Computed values

With DFT (PBEsol), we obtain for O3-NaScO2 in R-3m a unit cell volume (hexagonal axes) of 139.2 Å³ and a number of atoms in the cell of 12.

With DFT (PBE), we obtain for ilmenite-type lithium tantalate a unit cell volume (hexagonal axes) of 346.5 Å³, a number of atoms in the cell of 30 and a volume per atom of 11.55 Å³.

Calculations on CeGaSi2 in #164 with DFT (r2SCAN) yield a unit cell volume (Z = 2) of 166.1 Å³ and a volume per atom of 20.76 Å³.

With DFT (LDA), we obtain for WMoS3Se in #156 a unit cell volume of 105.3 Å³, a number of atoms in the cell of 6 and a volume per atom of 17.54 Å³.

With DFT (r2SCAN), we obtain for CePt4B in #191 a cell volume V of 198.0 Å³ and a number of formula units Z of 2.

With DFT (r2SCAN), we obtain for CsLiMoO4 in I-4 a unit cell volume (Z = 2) of 286.3 Å³.

Calculations on Cs2PdBrF3 in #38 with r²SCAN+rVV10 yield a conventional cell volume of 347.6 Å³ and a number of formula units Z of 2.

With DFT (r2SCAN), we obtain for MoRh2Pt in Pmm2 a volume of the conventional unit cell of 58.04 Å³ and a number of formula units Z of 1.

Calculations on TiTaNbC3 in #156 with DFT (LDA) yield a cell volume V of 62.68 Å³ and a number of formula units Z of 1.

Calculations on TiSnSe4 in I-4m2 with MACE-MPA-0 (machine-learned potential) yield a volume of the conventional unit cell of 349.6 Å³, a number of formula units Z of 2 and a volume per atom of 29.13 Å³.

With DFT (r2SCAN), we obtain for AgBi2S3Cl in #11 a unit-cell volume of 331.1 Å³ and a number of atoms in the cell of 14.

With SevenNet-0+D3(BJ) (machine-learned potential), we obtain for ZrHf2SiO8 in #6 a volume of the conventional unit cell of 137.4 Å³ and a number of formula units Z of 1.

Calculations on BaZnSn in #63 with DFT (r2SCAN) yield a volume of the conventional unit cell (Z = 4) of 380.5 Å³.

Calculations on KLuSe2 in P-3m1 with optB88-vdW yield a unit cell volume (4 atoms) of 112.8 Å³.

Calculations on wurtzite magnesium sulfide in #186 with DFT (PBEsol) yield a unit cell volume (Z = 2) of 90.04 Å³.

Calculations on Sn2PtS3Se3 in #156 with HSE06+D3(BJ) yield a conventional cell volume of 193.6 Å³ and a number of atoms in the cell of 9.